Computed values

formula	symmetry	theory	result
BaMg8Al4	I4/mmm	r2SCAN	unit cell volume 582.4 Å³; number of formula units Z 2
ordered Hf0.5Zr0.5OsIrAl	#115	r2SCAN	unit cell volume 124.1 Å³; number of atoms in the cell 8
SnGeSb4Te8	#8	PBE+D3(BJ)	unit cell volume 868.0 Å³; number of formula units Z 2; volume per atom 31.00 Å³
Ba4Cu2O7 (barium copper oxide)	#12	r2SCAN	unit cell volume 416.3 Å³; number of atoms in the cell 26
Li2CaGeBr6	#15	r2SCAN+rVV10	unit cell volume 1143 Å³; number of atoms in the cell 40; volume per atom 28.57 Å³
SrPb3S4 (strontium lead sulfide)	#166	r2SCAN+rVV10	unit cell volume (hexagonal axes) 638.6 Å³; number of formula units Z 3
intermetallic Fe3Co	#65	EAM (force field)	unit cell volume 92.39 Å³; number of atoms in the cell 8
HfRhAs (hafnium rhodium arsenide)	#189	PET-MAD-S 1.6 (machine-learned potential)	unit cell volume (9 atoms) 145.5 Å³
Pb4GaTaO8 (lead gallium tantalum oxide)	#65	PBEsol	unit cell volume 396.9 Å³; number of atoms in the cell 28
NdSBr	#14	r2SCAN+rVV10	unit cell volume (12 atoms) 337.0 Å³
Lu2S2Se	Immm	optB88-vdW	unit cell volume (Z = 2) 256.0 Å³
sodium lanthanum titanate	#123	r2SCAN	unit cell volume 116.7 Å³; number of atoms in the cell 10
intermetallic ScTaPt2	#38	r2SCAN	unit cell volume 137.4 Å³; number of atoms in the cell 8; volume per atom 17.17 Å³
intermetallic Ni3Au	#44	PBEsol	unit cell volume 97.46 Å³; number of atoms in the cell 8; volume per atom 12.18 Å³
intermetallic TiNb7	#123	HSE06	unit cell volume (Z = 1) 141.9 Å³; volume per atom 17.74 Å³
Ag2PtF6 (silver platinum fluoride)	#162	r2SCAN	unit cell volume 132.5 Å³; number of atoms in the cell 9; volume per atom 14.72 Å³